TiVTa6 [P4/mmm, no. 123] was studied in PBEsol, where its min. optical phonon freq. at Γ (imag. as negative) equals 77.10 cm^-1, its phonon-limited basal-plane resistivity at room temperature equals 27.61 uOhm cm, its phonon-limited resistivity along the c axis at room temperature equals 29.44 uOhm cm, its electron-phonon coupling constant λ equals 1.335 and its electron MFP at room temperature equals 1.808 nm.